Calculations on In₂Al₃N₅ (space group R3m) with DFT (r2SCAN) yield a cell volume (hexagonal axes) of 371.9 Å³ and a number of formula units Z of 3.
Calculations on MgSeO₄ (space group I4̄) with DFT (r2SCAN) yield a cell volume of 221.5 Å³ and a number of formula units Z of 2.
With DFT-PBEsol, we obtain for InAlAsSb (space group Pmm2) a cell volume of 114.0 Å³ and a number of formula units Z of 1.
With DFT (r2SCAN), we obtain for In4Ga2As3Sb3 (space group P3m1) a cell volume (12 atoms) of 358.8 Å³ and a volume per atom of 29.90 Å³.
With MACE-MPA-0 (machine-learned potential), we obtain for V₅Sb₄ (space group I4/m) a cell volume (Z = 2) of 339.6 Å³.
Calculations on C3S2 (space group Cmce) with HSE06+D3 yield a cell volume (20 atoms) of 469.5 Å³.
Calculations on In₂AlAs₃ (space group P3m1) with PET-MAD-S 1.6 (machine-learned potential) yield a cell volume of 159.0 Å³ and a number of formula units Z of 1.
Calculations on Cd₂ZnS₃ (space group P3m1) with DFT (r2SCAN) yield a cell volume (12 atoms) of 279.4 Å³ and a volume per atom of 23.28 Å³.
With DFT (r2SCAN), we obtain for Mg2Cu (space group Fddd) a cell volume (Z = 16) of 851.5 Å³ and a volume per atom of 17.74 Å³.
With DFT (r2SCAN), we obtain for EuMoH₅ (space group P2₁/m) a cell volume of 273.8 Å³ and a number of formula units Z of 4.
Calculations on Zr3O3N2 (space group Cmcm) with r²SCAN+rVV10 yield a cell volume (Z = 4) of 459.2 Å³.
Calculations on PtPoO4 (space group P21/c) with r²SCAN+rVV10 yield a cell volume of 287.3 Å³, a number of formula units Z of 4 and a volume per atom of 11.97 Å³.
Calculations on MgAuSb (space group F4̄3m) with PET-OMat-S (machine-learned potential) yield a cell volume (12 atoms) of 278.1 Å³ and a volume per atom of 23.17 Å³.
With DFT (r2SCAN), we obtain for MoCo₃ (space group I4/mmm) (remark: doubtful) a cell volume (8 atoms) of 91.79 Å³ and a volume per atom of 11.47 Å³.
Calculations on Ga8Al7BiAs8P8 (space group P1) with r²SCANh yield a cell volume of 708.2 Å³, a number of atoms in the cell of 32 and a volume per atom of 22.13 Å³.
Calculations on Ta₆PdGa (space group Pm3̄) with DFT (r2SCAN) yield a cell volume of 138.1 Å³ and a number of atoms in the cell of 8.
Calculations on Zr₅Ti₃Cd₄Au₄ (space group Pm) with DFT-PBEsol yield a cell volume of 305.9 Å³, a number of formula units Z of 1 and a volume per atom of 19.12 Å³.
Calculations on CsCl-type LaZn with PET-OMat-S (machine-learned potential) yield a cell volume (2 atoms) of 53.13 Å³.
With r²SCAN+rVV10+SOC, we obtain for PbHg₂ZnTe₄ (space group P4̄m2) a cell volume of 283.2 Å³, a number of formula units Z of 1 and a volume per atom of 35.41 Å³.
Calculations on Rh₂NiAl₃ (space group P4/mmm) with PET-MAD-S 1.6 (machine-learned potential) yield a cell volume of 76.82 Å³, a number of atoms in the cell of 6 and a volume per atom of 12.80 Å³.
With DFT (r2SCAN), we obtain for Cu3NiSe4 (space group I-42m) a cell volume (16 atoms) of 318.9 Å³.
Calculations on Hf₂TaS₃Te₃ (space group P3m1) with r²SCAN+rVV10 yield a cell volume of 226.1 Å³, a number of formula units Z of 1 and a volume per atom of 25.12 Å³.
With DFT (r2SCAN), we obtain for Ge₅Si₃ (space group Amm2) a cell volume of 347.2 Å³, a number of formula units Z of 2 and a volume per atom of 21.70 Å³.
With hybrid DFT (HSE06), we obtain for double perovskite Sr₂ZnMoO₆ (space group I4/m) a cell volume (20 atoms) of 247.6 Å³.
With r²SCAN+rVV10, we obtain for Ag₃PtSbTe₄ (space group Pc) a cell volume of 452.7 Å³ and a number of formula units Z of 2.
With DFT (r2SCAN), we obtain for Hf₃RuSi₃ (space group Cmcm) a cell volume (28 atoms) of 460.3 Å³.
Calculations on CaLaPtCu (space group P3m1) with hybrid DFT (HSE06) yield a cell volume (4 atoms) of 102.8 Å³ and a volume per atom of 25.71 Å³.
Calculations on Zn₂SeTe (space group R3̄m) with DFT (LDA) yield a cell volume (hexagonal axes) of 236.3 Å³ and a number of atoms in the cell of 12.
Calculations on ZrNbSi (space group Pnma) with DFT (r2SCAN) yield a cell volume of 216.7 Å³ and a number of atoms in the cell of 12.
With DFT (r2SCAN), we obtain for Li7CuSi4O12 (space group P1) a cell volume (Z = 1) of 239.5 Å³.
Calculations on cubic antiperovskite Ba3SbN (space group Pm-3m) with r²SCAN+rVV10 yield a cell volume of 164.5 Å³ and a number of atoms in the cell of 5.
With DFT (r2SCAN), we obtain for La₂Cl₃I₃ (space group P6̄) a cell volume of 261.0 Å³, a number of atoms in the cell of 8 and a volume per atom of 32.63 Å³.